Simulation summary

BiCo2GaO5 [P2_1/c] was studied in r2SCAN+U+rVV10, where its unit cell volume (36 atoms) equals 400.0 Å³.

FeCo2Pd [P4mm] was studied in PBE, where its unit cell volume (4 atoms) equals 49.48 Å³.

Within HSE06+D3(BJ), GaAl2Te3 [C2/m] is found to have a unit cell volume (24 atoms) of 697.5 Å³.

Within LAK, Cd4SnSiO8 [P2/m] is found to have a unit cell volume of 171.5 Å³ and a number of formula units Z of 1.

SnVF4 [C2/m] was studied in r2SCAN+U+rVV10, where its unit cell volume equals 387.8 Å³ and its number of atoms in the cell equals 24.

Within MACE-MPA-0+D3(BJ) (machine-learned potential), COSe [R3m] is found to have a unit cell volume (hexagonal axes) of 228.1 Å³, a number of atoms in the cell of 9 and a volume per atom of 25.35 Å³.

Within LDA, Ba2SrNa [P4mm] is found to have a unit cell volume (4 atoms) of 194.0 Å³ and a volume per atom of 48.51 Å³.

Within r2SCAN, Mo4CoP [I422] is found to have a unit cell volume (12 atoms) of 165.9 Å³.

Within EAM (force field), Co4Pd3Ni3 [P3m1] is found to have a unit cell volume of 124.0 Å³, a number of atoms in the cell of 10 and a volume per atom of 12.40 Å³.

MgZn5Ga2 [Immm] was studied in r2SCAN, where its unit cell volume equals 267.2 Å³ and its number of formula units Z equals 2.

KLaZrSnO6 [P-42c] was studied in PBEsol, where its unit cell volume equals 269.2 Å³ and its number of formula units Z equals 2.

Within r2SCAN, Pt5Sn [Cmmm] is found to have a unit cell volume (Z = 2) of 191.4 Å³ and a volume per atom of 15.95 Å³.

Y3Ir2Pd [P4/mmm] was studied in r2SCAN, where its unit cell volume (Z = 1) equals 122.7 Å³.

AlTi4N3 [P63/mmc] was studied in vdW-DF3-opt2, where its unit cell volume equals 178.9 Å³, its number of atoms in the cell equals 16 and its volume per atom equals 11.18 Å³.

Within r2SCAN+rVV10, HgMoN2 [P63mc] is found to have a unit cell volume of 98.72 Å³ and a number of atoms in the cell of 8.

Y3AlO6 [R3] was studied in PBE, where its unit cell volume (hexagonal axes, 30 atoms) equals 386.6 Å³.